DFT results

a-Ge-Se-As (38 at.% Se and 21 at.% As, balance Ge) by r2SCAN+rVV10 (remark: a learned potential made the glass) → ρ 4.746 g/cm^3, Young's modulus 32.269 GPa, mean coordination number (MCN) 3.030, average bond length d$_{avg}$ 2.454 Å, ΔE$_{f}$ -0.062 eV/atom
tetragonal Al$_{3}$Cu$_{2}$Ru (P4/mmm) by r2SCAN → Ru-site V$_{zz}$ 4.62 ×10²¹ V/m², EFG asymmetry (Ru) 0.00, magnitude of the Ru quadrupole coupling constant 51.4 MHz, Ru NQR frequency ν$_{NQR}$ (highest line) 15.4 MHz, Cu-site V$_{zz}$ -3.33 ×10²¹ V/m², EFG asymmetry (Cu) 0.00
Bi2TeS2 (R3m), at 300 K by r2SCAN+rVV10 → cubic-to-harmonic force ratio in percent at classical thermal displacements 19, 100 × τ$_{4ph}$⁻¹/τ$_{total}$⁻¹ for heat-carrying modes 8, off-diagonal contribution to lattice thermal conductivity in percent 10
triclinic AgBiO$_{5}$V (P$\bar{1}$) by r2SCAN → hole eff. mass (17° from a) 2.5 m_e, hole effective mass at 8° from the b axis 5.8 m_e
TaPd5Cu2 (I4/mmm) by r2SCAN → Drude plasma frequency 3.34 eV, Fermi velocity v$_{F}$ (rms) 4.42 ×10⁵ m/s, ρλ 21.4 ×10⁻¹⁶ Ω m², minimum plasma energy ħω_p 3.16 eV, maximum plasma frequency 3.68 eV, resistivity scaling figure of merit ρλ for the best axis 21.3 ×10⁻¹⁶ Ω m²
orthorhombic CaGa$_{3}$Ru$_{2}$ (Cmcm), (130) surface plane by r2SCAN → work function φ 3.94 eV
AgInAl4Se8 (C2) by r2SCAN+rVV10 and r2SCAN → second-order elastic constant C$_{11}$ 69.8 GPa, second-order elastic constant C$_{12}$ 35.8 GPa, second-order elastic constant C$_{13}$ 16.7 GPa, second-order elastic constant C$_{22}$ 56.8 GPa, second-order elastic constant C$_{23}$ 34.7 GPa, second-order elastic constant C$_{33}$ 69.6 GPa
Cu2CdSiSe4 (Pmn21), interstitial O by r2SCAN, against HSE06's band edges → E$_{A}$ − E$_{V}$ 0.82 eV, depth of the deepest CTL from the closest band edge 0.75 eV